DFT results

* antiperovskite potassium auride oxide: GLLB-SC (remark: doubtful) hole mass (harmonic mean over directions) 2.555 m_e
* V2Te4O13 (P21/c): r2SCAN+D4 (remark: without LO-TO splitting) highest zone-center phonon 971 cm⁻¹
* RbTlSe (Pnma): HSE06 calculated least direct gap 2.13 eV
* LiVF4 (I41md): r2SCAN+rVV10 volume 11 Å³ per atom